Calculated properties

HSE06+D3 predicts that Al1 K1 Te2 (I$\bar{4}$2d, tetragonal) has an enthalpy of formation of -0.86 eV per atom.

r²SCAN gives Au1 S2 Se1 Sn4 (P2/m, monoclinic) an enthalpy of formation of -0.28 eV per atom.